DFT results

Al3As4In [Pm, No. 6] / LDA / cell volume V: 187.8 Å³ / number of formula units Z: 1